Calculated properties

Within BLYP, C15 TaCo₂ [No. 227] is found to have a spin moment per Co atom of 0.34 Bohr magnetons.

Within LAK, Heusler Co₂MnSn is found to have a spin moment per Co atom of 1.43 Bohr magnetons and a spin moment per Mn atom of 3.62 Bohr magnetons. Measurements on it find an ordered moment of 0.75 μB (L2_1, for Co) and an ordered moment of 4 μB (L2_1, for Mn).